Formula	Space group	Case	Method	Result
Mg2CdS3	Fdd2, No. 43	-	hybrid DFT (HSE06)	volume 24 Å³ per atom
BaNdGaO4	P212121, No. 19	-	DFT (r2SCAN)	hydrostatic bulk modulus 108 GPa
W5Sb4	I4/m	121Sb Mössbauer spectrum	DFT (r2SCAN)	isomer shift against InSb (Sb) 0.98 mm/s; quadrupole coupling (Sb) 8.23 mm/s; field gradient Vzz (Sb) -18.8 ×10²¹ V/m²; field gradient's asymmetry (Sb) 0.76
RbGd(NH2)4	C2/c, No. 15	-	DFT (r2SCAN)	electron density of states mass 0.48 m_e; effective density of conduction states at 300 K 8.4e+18 per cm³; distance to the next conduction band of its spin 1.17 eV; hole mass 7.2 m_e; hole density of states mass 9.1 m_e; effective density of valence states at 300 K 6.9e+20 per cm³